Li3Sr3Ni4N4 (space group Immm), (001) surface, ending in Sr over LiNi2N2 by DFT (r2SCAN) -> surface energy per unit area 0.7 J/m2
Pt3Nb2 (001) surface (space group Immm), d_slab = 21.2 Å by hybrid DFT (HSE06) (remark: doubtful: it includes the strain energy of another functional's geometry) -> surface energy per unit area 2.8 J/m2